* alpha-NaAlO2 (space group R-3m): GGA-PBEsol volume of the conventional unit cell (hexagonal axes) 113.9 Å³, number of formula units Z 3
* intermetallic BaMg2Pb2 (space group #129): r²SCAN unit cell volume 305.6 Å³, number of atoms in the cell 10
* calcium magnesium molybdenum nitride (CaMgMo2N4) (space group #194): r²SCAN unit cell volume 166.2 Å³, number of atoms in the cell 16, volume per atom 10.39 Å³
* Mo2CoNi (space group I4/mmm): SevenNet-l3i5 (machine-learned potential) cell volume (Z = 2) 104.9 Å³
* Ba2GeO4 (space group #33): r²SCAN cell volume 954.2 Å³, number of formula units Z 8
* CdS (space group P42/mnm): PET-MAD-S 1.6 (machine-learned potential) cell volume 212.3 Å³, number of atoms in the cell 8
* beryllium manganese oxide (BeMn3O4) (space group #215): r2SCAN+U volume of the unit cell 89.84 Å³, number of atoms in the cell 8
* intermetallic TiNbWAl (space group #216): GGA-PBEsol cell volume V (16 atoms) 257.4 Å³